r2SCAN run on Rb2BaPt2(CN)8 (space group P4/mmm) finished: energy separation between the two highest valence bands = 1.10 eV
r2SCAN run on Sr2PdSn2O8 (space group C2/m) finished: energy separation between the two highest valence bands = 0.07 eV